Calculated properties

CrPd14Cu in P4/mmm was studied in r²SCAN, where its saturation magnetisation μ_0M_s equals 0.042 T and its spin polarization at the Fermi level equals 42 %.